Calculated properties

Q: What does DFT-r2SCAN give for tetragonal AlPd3Sr2Ge4 (space group No. 115)?
A: The interband ε2 (0.5 eV) is 77, the interband ε2 (0.75 eV) is 44, the interband ε2 (1 eV) is 28, the interband ε2 (1.25 eV) is 20, the interband ε2 (1.5 eV) is 15 and the interband ε2 (2 eV) is 10.

Task: estimate the HSE06+BSE result for cubic RuMg2H6 (space group No. 225) (uniaxially strained by -2% along [111]).
Answer: refractive index at 589 nm with excitons 2.412

Task: estimate the rVV10 result for an isolated sheet of rhombohedral NbZr3Te8 (space group No. 166) (2 layers thick).
Answer: cleavage energy 0.40 J/m²

Q: What does DFT-r2SCAN give for tetragonal Ir3NiSr2As4 (space group No. 115)?
A: The field gradient Vzz (Sr) is -1.15 ×10²¹ V/m², the field gradient's asymmetry (Sr) is 0.00, the quadrupole coupling size (Sr) is 8.46 MHz, the highest NQR line (Sr) is 1.41 MHz, the field gradient Vzz (Ni) is 1.12 ×10²¹ V/m² and the field gradient's asymmetry (Ni) is 0.00.

Q: What does DFT-HSE06 give for chlorine on the sulfur site in 2H-MoS2 (space group No. 194) (remark: further charges may be stable; The perfect crystal gains by a distortion that a defect or a carrier set off in another calculation, so it is probably unstable at 0 K, and these numbers are for the undistorted form)?
A: The zero phonon line (hole capture at charge 0) is 0.91 eV, the relaxation energy (hole capture at charge 0) is 0.26 eV, the mean phonon energy (hole capture at charge 0) is 29 meV, the lower bound on the Huang Rhys factor (hole capture at charge 0) is 9.1, the classical barrier to nonradiative capture (hole capture at charge 0) is 0.39 eV and the emission peak if radiative (hole capture at charge 0) is 0.64 eV.

Q: What does DFT-r2SCAN give for matlockite-type SrClF (space group No. 129) (remark: without LO-TO splitting)?
A: The highest zone-center phonon frequency is 314 cm⁻¹.

Task: estimate the DFT-PBEsol result for monoclinic MgZn2Au8 (space group No. 12) (in the Au8Zn2Ga lattice).
Answer: bulk modulus 150 GPa

Q: What does SevenNet-l3i5 (machine-learned potential) give for Mg2GaSi (space group Amm2) (-1.5% uniaxial strain along [100])?
A: The lowest optical phonon at the zone centre (negative if imaginary) is 90.25 cm⁻¹.

Q: What does DFT-r2SCAN give for ScB9N (space group R-3m)?
A: The bulk modulus is 233 GPa.

Task: estimate the DFT-r2SCAN result for trigonal Bi2SrSe6 (space group No. 162).
Answer: density 5.692 g/cm³, mean distance to the nearest neighbour 2.735 Å, lattice constant a 7.484 Å, lattice constant c 5.890 Å and mean distance from the Se site to its 2 nearest neighbours 2.768 Å

Q: What does r2SCAN and HSE06 give for monoclinic Ta2La5O12 (space group No. 12)?
A: The strongest infrared line is 272 cm-1, the strongest infrared line's intensity is 2527 km/mol, the total infrared intensity is 19060 km/mol and the highest polar longitudinal frequency is 696 cm-1.

Task: estimate the DFT-HSE06 result for orthorhombic Na2Cs3I5 (space group No. 71).
Answer: calculated band gap 4.74 eV